r2SCAN+rVV10 run on Y4SnTe2Se (space group P2/m) finished: elastic constant (C46) = 22.6 GPa
r2SCAN run on tetragonal In₂AsSb (space group P4/nmm, no. 129), Pmmn before relaxation finished: formation energy = -0.06 eV/atom
HSE06+D3(BJ) run on C4H10Br2CuN10 (space group P-1), at 4 GPa (remark: doubtful) finished: mean electron effective mass = 5.59 m_e
r2SCAN+rVV10 run on La3RuBi (space group P63/mmc) finished: states at Fermi level with spin-orbit coupling = 0.86 per eV per atom